InAuSb2 (space group P4mm, tetragonal) by LDA (remark: doubtful) -> mean Fermi speed 8.815 10⁵ m/s